DFT results

Calculations on K2HgSiS4 in C2 with HSE06 yield a computed VBM–CBM gap of 3.22 eV. With r2SCAN+rVV10, we obtain for yttrium tin telluride (Y6SnTe5) in C2/m an Y 4d partial density of states at the Fermi level per eV per Y atom of 0.78, a Sn 5s partial density of states at the Fermi level per eV per Sn atom of 0.005, a Sn 5p partial density of states at the Fermi level per eV per Sn atom of 0.11, a Te 5s partial density of states at the Fermi level per eV per Te atom of 0.006 and a Te 5p partial density of states at the Fermi level per eV per Te atom of 0.074. Calculations on silver scandium aluminum oxide (Ag2ScAlO4) in P-3m1 with r2SCAN yield an O c-axis RMS displacement at 298 K of 0.071 Å and an rms vibrational amplitude of oxygen in a direction perpendicular to c at 298 K of 0.077 Å. With r2SCAN+rVV10, we obtain for the YSi2(10-11) (P6/mmm)/YInO3(11-20) (P63cm) interface a shortest nearest-neighbor distance across the interface of 1.71 Å and a potential step due to the interface dipole of 0.67 eV.